V2FePtNi4Pd4 [P1] was studied in r²SCAN (remark: another spin order may be lower), where its net magnetic moment equals 6.75 μB per formula unit. Within HSE06, CaF8ZnZr [I-4, #82] is found to have a net magnetic moment of 0.00 μB per formula unit.